Computed values

DFT (PBEsol) run on NbCo2Al (space group P4/mmm) finished: unit cell volume = 49.79 Å³, number of formula units Z = 1